DFT results

formula & symmetry & theory & bulk modulus [GPa] \\
\hline
AgMg$_{4}$Sc & P4/mmm, No. 123 & r2SCAN meta-GGA & 50 \\